With r2SCAN, we obtain for tetragonal CrMn₂Pt (P4/mmm, tetragonal) a chromium site moment of -3.37 μB, a manganese site moment of 3.73 μB and a platinum site moment of 0.16 μB.
With r2SCAN, we obtain for rhombohedral Ca₂Co₁₇ (R3̄m, rhombohedral) a calcium site moment of -0.15 μB.
Calculations on tetragonal EuIr₂Ge₂ (I4/mmm, tetragonal) with r2SCAN yield a europium site moment of 6.76 μB.
Calculations on cubic HfFeSb (F4̄3m, cubic) with r2SCAN yield a hafnium site moment of -0.27 μB and an iron site moment of 1.52 μB.
With r2SCAN+U, we obtain for Mg30NbVO32 (P4/mmm) a niobium site moment of 1.43 μB and a vanadium site moment of -2.23 μB.
With r2SCAN, we obtain for cubic Sc₁₂Co₆Cu (Im3̄, cubic) a scandium site moment of 0.17 μB, a cobalt site moment of -0.74 μB and a copper site moment of 0.15 μB.
Calculations on Na2MnPuSe4 (P2/m) with r2SCAN yield a manganese site moment of 4.41 μB and a plutonium site moment of 4.34 μB.
Calculations on Ti4CrPd3 (P4/mmm) with r2SCAN yield a chromium site moment of 1.78 μB.